* NbRh [P4/mmm], +1.6% biaxial strain in the (100) plane: SevenNet-l3i5 (machine-learned potential) elastic strain energy 5.446 meV atom⁻¹, average in-plane stress (tensile positive) 3.420 GPa
* Mn7Fe2Co3Ni6 [P4/mmm]: DFT-r2SCAN incompressibility 165 GPa